Simulation summary

DFT-HSE06 run on non-crystalline O62.5Al25Hf12.5, interstitial Co (remark: this method missed its lab check; a learned potential made the glass; only 2 of 6 sites gave a value) finished: std. dev. over sites, vertical level vs. VBM, +1 → 0 = 0.09 eV
DFT-HSE06 run on non-crystalline O63.64Zr18.18Al18.18, interstitial Br (remark: this method missed its lab check; a learned potential made the glass) finished: std. dev. over sites, vertical level vs. VBM, +1 → 0 = 0.40 eV, std. dev. over sites, vertical level vs. VBM, 0 → -1 = 0.35 eV
DFT-HSE06 run on non-crystalline O45.45Si36.36N18.18, C replacing O (remark: this method missed its lab check in oxides; a learned potential made the glass; HSE06 spreads holes too much in silica; only 3 of 6 sites gave a value) finished: std. dev. over sites, vertical level vs. VBM, 0 → +1 = 0.25 eV